Sc2IrCu in Fm-3m was studied in r2SCAN, where its ΔHf equals -0.74 eV per atom.

SrCa12Mg6 in #148 was studied in r2SCAN, where its ΔHf equals 0.02 eV per atom.

Within r2SCAN+U, Bi2CuO4 in P4/ncc is found to have a ΔHf of -1.24 eV per atom.

AgCu2PSe4 in I-42m was studied in r2SCAN, where its ΔHf equals -0.19 eV per atom.

Cr3Rh7 in #12 was studied in r2SCAN, where its ΔHf equals -0.14 eV per atom.

Gd2ZrO5 in #14 was studied in r2SCAN, where its ΔHf equals -3.72 eV per atom.

Within r2SCAN, Rh8Pt in #139 is found to have a ΔHf of -0.01 eV per atom.

Within rVV10, K3SmGa3B12S12I in #182 is found to have a ΔHf of -0.82 eV per atom.

Cu2HgSnTe4 in #40 was studied in PBEsol, where its ΔHf equals -0.10 eV per atom.

CuZnSe2 in #160 was studied in r2SCAN, where its ΔHf equals -0.49 eV per atom.

Within r2SCAN+SOC, Ga2PSb in #160 is found to have a ΔHf of -0.29 eV per atom.

Within r2SCAN+rVV10, NaYAt4 in #10 is found to have a ΔHf of -1.30 eV per atom.

Within PBEsol, Sc2HfO in #65 is found to have a ΔHf of -1.49 eV per atom.

Within r2SCAN+D3(BJ)-ATM, Hg2Zn3Se3Te2 in #8 (remark: doubtful: it includes the strain energy of another functional's geometry) is found to have a ΔHf of -0.49 eV per atom.

Within MS2, ZnBr2 in #142 is found to have a ΔHf of -0.87 eV per atom. In the lab, ZnBr2 (I41/acd) shows a formation enthalpy of -78.6 kcal/mol (298 K).

Within r2SCAN, Ba2Sr3Zn2 in #65 is found to have a ΔHf of -0.10 eV per atom.

PrRh2Si2 in #139 was studied in r2SCAN, where its ΔHf equals -1.14 eV per atom.

Within r2SCAN-L, LiNiI4 in P2/m (remark: doubtful: it includes the strain energy of another functional's geometry) is found to have a ΔHf of -0.68 eV per atom.

MgZnO2 in #8 was studied in HSE06 (remark: doubtful: it includes the strain energy of another functional's geometry), where its ΔHf equals -2.14 eV per atom.

Within r2SCAN+D4, tetragonal PbTiO3 in P4mm is found to have a ΔHf of -2.60 eV per atom. Experiment gives it a formation enthalpy of -1145.2 kJ/mol (tetragonal, 298 K).

Within r2SCAN, Be2SnAs6 in #12 is found to have a ΔHf of -0.14 eV per atom.

Within optB88-vdW, BaScPd2Ga2 in #164 is found to have a ΔHf of -0.79 eV per atom.

Within r2SCAN, BaAg8Al4 in #139 is found to have a ΔHf of -0.14 eV per atom.

SrAgSbS3 in #11 was studied in r2SCAN, where its ΔHf equals -0.91 eV per atom.